Rb2NaNpO4 (P2/m) by r2SCAN shifted to the HSE06 gap -> 589 nm refractive index for polarization 54° off the c-axis 1.73, RI at 589 nm (vibration direction 36° from a) 1.89, refractive index at 589 nm for light polarized along b 1.97
Cs2SeO3 (#164) by r2SCAN shifted to the HSE06 gap -> refractive index for 589 nm light polarised normal to the c axis 1.73, n (E ∥ c, λ = 589 nm) 1.65
K4CuGe2O7 (#2) by r2SCAN shifted to the HSE06 gap -> 589 nm refractive index for polarization 29° off the c-axis 1.57, RI at 589 nm (vibration direction 20° from a) 1.59, refractive index at 589 nm in a direction 42° from the b axis 1.67
AgAuV2S4 (P-3m1) by r2SCAN shifted to the HSE06 gap -> refractive index for 589 nm light polarised normal to the c axis 3.19, n (E ∥ c, λ = 589 nm) 3.32
Fr2Rb3IO6 (#12) by r2SCAN shifted to the HSE06 gap -> refractive index n for 589 nm light polarised nearly normal to the b–c plane 1.79, refractive index at 589 nm for light polarized along b 1.81, 589 nm refractive index for polarization 4° off the c-axis 1.82
Cs2UO2Se2 (#12) by r2SCAN shifted to the HSE06 gap + spin-orbit coupling -> RI at 589 nm (vibration direction 20° from a) 2.02, 589 nm refractive index for polarization 10° off the c-axis 2.38, refractive index at 589 nm for light polarized along b 2.95
FeNpI6 (P-31m) by r2SCAN+U+rVV10 shifted to the HSE06 gap -> refractive index for 589 nm light polarised normal to the c axis 2.42, n (E ∥ c, λ = 589 nm) 2.60
AgZnF4 (#14) by r2SCAN shifted to the HSE06 gap -> RI (λ = 589 nm, ⊥ ab plane) 1.72, refractive index along the a axis at 589 nm 1.97, refractive index at 589 nm for light polarized along b 1.98
Ba2GeBi2 (#14) by r2SCAN+rVV10 shifted to the HSE06 gap -> refractive index n for 589 nm light polarised nearly normal to the b–c plane 3.45, 589 nm refractive index for polarization 4° off the c-axis 3.48, refractive index at 589 nm for light polarized along b 3.60
Na3LiCe2S6 (C2/m) by r2SCAN shifted to the HSE06 gap -> RI (λ = 589 nm, ⊥ ab plane) 2.43, refractive index at 589 nm for light polarized along b 2.73, refractive index along the a axis at 589 nm 2.75
BaAl2S4 (#125) by r2SCAN+rVV10 shifted to the HSE06 gap -> refractive index for 589 nm light polarised normal to the c axis 2.10, n (E ∥ c, λ = 589 nm) 2.14
Ti2PdPtSn2 (#6) by r2SCAN shifted to the HSE06 gap -> refractive index at 589 nm for light polarized along b 6.51, RI at 589 nm (vibration direction 44° from a) 6.47, 589 nm refractive index for polarization 34° off the c-axis 6.65
OsF6 (Pnma) by r2SCAN+rVV10 shifted to the HSE06 gap -> refractive index along the a axis at 589 nm 0.04, refractive index at 589 nm for light polarized along b 1.41, n (E ∥ c, λ = 589 nm) 1.07
4H-ZnS (P63mc) by r2SCAN shifted to the HSE06 gap -> refractive index for 589 nm light polarised normal to the c axis 2.37, n (E ∥ c, λ = 589 nm) 2.38 [experiment: ZnS (wurtzite, P63mc): refractive index 2.36 (at 589 nm, in the basal plane), refractive index 2.368 (at 589 nm, along c)]
Hg2GeF8 (C2/m) by r2SCAN shifted to the HSE06 gap -> refractive index at 589 nm for light polarized along b 1.60, refractive index n for 589 nm light polarised nearly normal to the b–c plane 1.67, 589 nm refractive index for polarization 6° off the c-axis 1.68
CdMnSe2 (#156) by r2SCAN+rVV10 shifted to the HSE06 gap -> refractive index for 589 nm light polarised normal to the c axis 2.62, n (E ∥ c, λ = 589 nm) 2.66